SrAgLaIn (P4mm) by hybrid DFT (HSE06) → volume of the unit cell 123.9 Å³, number of atoms in the cell 4